Calculated properties

Sr2Pd3Bi2 in #12; r2SCAN+rVV10; average Sr Bader charge 1.35 e; average Pd Bader charge -0.66 e; average Bi Bader charge -0.36 e
Y8Sn5P in #82; DFT (r2SCAN); closest Y–P contact distance 2.88 angstrom; closest Y–Sn contact distance 3.04 angstrom
Hf3Rh5 contact to diamond(110); r2SCAN with HSE06 band edges (remark: this method failed its lab check); ΦBn 4.30 eV; ΦBp 0.99 eV
C2/m TiO(20-1) on I-42d CuAlTe2(110); r2SCAN+rVV10 (remark: this method failed a lab check: work of separation); interface separation energy 1.19 J/m^2
BaPdO3 in P63mc; SevenNet-0 (machine-learned potential); average volume per atom 15.9 Å³/atom
Nb2N3 in #62; DFT (r2SCAN); unscreened intraband plasma energy 2.62 eV; lowest unscreened intraband plasma energy over electric-field directions 1.67 eV; lowest plasmon frequency 13.81 eV; absorptance averaged over the solar spectrum in the opaque limit 61 %; daylight transmission at 10 nm thickness 35 %; width of the hyperbolic region 0.00 eV
orthorhombic-I zirconia in #61, zirconium vacancy; r2SCAN with HSE06 band edges (remark: further charges may be stable); ε(−/4−) − Ev 1.89 eV; Ec − ε(−/4−) 3.49 eV
KSbBr4 in #15; r2SCAN+rVV10; calculated band gap Eg 3.14 eV
LaRu2GeP in I4mm, +1% biaxial strain in the (001) plane; SevenNet-0 (machine-learned potential); energy difference ΔE with respect to the unstrained lattice 2.226 meV per atom; average in-plane stress (tensile positive) 1.907 GPa
HfFeP in #62, (100) facet, terminated by half a plane of Hf over Hf and, on the other side, terminated by half a plane of Hf over Fe; DFT (r2SCAN); average surface formation energy 2.39 J/m^2; mean surface stress (fxx + fyy)/2 (tension positive) 0.9 N/m
Ba2CdBr6 in #14, at 300 K; r2SCAN+rVV10; lattice thermal conductivity κL 0.64 W/m-K; phonon thermal conductivity of the isotopically pure crystal 0.65 W/m-K; κL at 100 nm grain size 0.54 W/m-K; phonon thermal diffusivity 0.52 mm²/s; CV 1.24 MJ/(m³ K); anharmonic phonon linewidth as a percentage of phonon frequency (weighted by heat capacity) 4.9
NiGa2CrO6 in #15; r2SCAN+U; log-log slope of magnetic moment versus volume 0.30; bulk modulus (K) 179 GPa
LaCo2GeB in #107; DFT (r2SCAN); closest Co–B contact distance 1.99 angstrom; closest Co–Ge contact distance 2.30 angstrom; closest La–Co contact distance 3.08 angstrom
YbRuB4 in Pbam; DFT (r2SCAN); density of states at the Fermi energy 0.48 per eV per atom
Mg2TeO5 in #15; DFT (r2SCAN); ε∞ 3.29; vibrational part of the static dielectric constant 6.60; index of refraction (n) 1.81; linear birefringence 0.071; below-bandgap Fresnel reflectance 0.084; electronic polarizability 9.17 Å³ per formula unit
TiV3O8 in Cc; r2SCAN+U shifted to the HSE06 gap; calculated absorption onset relative to the band gap 0.44 eV; photon energy at which the direct absorption coefficient reaches 10 μm⁻¹ 2.40 eV; optical absorption coefficient for vertical transitions at a wavelength of 589 nm 0.00 per μm; limiting efficiency of a 0.5-micrometre-thick solar cell based on the direct absorption spectrum 12.0 %
Ti2Pt2GaSb in I-42d, (110) surface, 4.3 Å film; TASK; work function Φ 3.83 eV
Cu6Sn in C2/m; DFT (r2SCAN); ρ 8.85 g/cc; cohesive energy 3.79 eV atom⁻¹; electronic density of states at the Fermi level N(EF) 0.303 per eV per atom
TaSn2 in I4/mcm, neutral Sn-on-Ta antisite, 24-atom cell; DFT (r2SCAN); mean radial shift ⟨Δr⟩ of the defect's first neighbours (negative if inward) 0.125 angstrom; maximum host-atom displacement 0.189 angstrom
Cs2RbAsF6 in #225, +1.6% uniaxial strain along [110], other dimensions held; hybrid DFT (HSE06); calculated lowest direct bandgap 5.814 eV; energy difference ΔE with respect to the unstrained lattice 0.752 meV per atom; axial stress under uniaxial loading (tensile positive) 0.674 GPa
Zr5Al3N in #193, (21-30) facet; DFT (LDA); γ_surf 2.02 J/m^2
NiF3 in C2/m; r2SCAN+U+rVV10; average volume per atom 11.5 Å³/atom
Ga3VO7 in #160; DFT (r2SCAN); band gap Eg neglecting spin-orbit coupling (r2SCAN) 3.72 eV
Ra2AcBiO6 in R-3; DFT (r2SCAN); band gap Eg neglecting spin-orbit coupling (r2SCAN) 2.61 eV
MgRu2Ge2 in #139; hybrid DFT (HSE06); lowest q = 0 optical phonon frequency ν_opt (minus sign if imaginary) 115.2 cm^-1
Zr2ON2 in #1, neutral nitrogen vacancy, site 1a at 0.74 0.76 0.74, N-rich; DFT (r2SCAN); E_f (unrelaxed) 4.21 eV
Y4PdNi2Zn in #166; MACE-MPA-0 (machine-learned potential); VRH shear modulus G 28.64 GPa; Hill Young's modulus EH 76.26 GPa; stiffness matrix element C11 112.9 GPa; stiffness matrix element C12 57.65 GPa; stiffness matrix element C13 56.06 GPa; stiffness matrix element C33 112.8 GPa
magnesium germanium arsenide in #122; DFT (r2SCAN); a 5.957 angstrom; length of lattice vector c 11.10 angstrom
AgInCl4 in #112; r2SCAN+rVV10; formation energy per atom -1.10 eV atom⁻¹
RbK3Au2As2 in #6, at 300 K; r2SCAN+rVV10; cubic-to-harmonic force ratio in percent at classical thermal displacements 28; four-phonon share of heat-carrying phonon scattering in per cent 13; percent of lattice heat conduction due to interband phonon tunneling 12
CeMgN2 in #62; hybrid DFT (HSE06); calculated band gap Eg 1.49 eV
Mg14AgAl in #123; DFT (r2SCAN); bulk modulus 44 GPa